r2SCAN+rVV10 predicts that Tl2SiS3 (#2) has an elastic constant (C45) of -2.1 GPa, an elastic constant (C46) of -0.2 GPa and an elastic constant (C56) of 3.2 GPa.
r2SCAN+rVV10 predicts that Sb3SeS3 (#2) has an elastic constant (C44) of 19.6 GPa, an elastic constant (C55) of 5.7 GPa, an elastic constant (C66) of 6.8 GPa, an elastic constant (C14) of -3.2 GPa, an elastic constant (C15) of 1.0 GPa and an elastic constant (C16) of -2.1 GPa.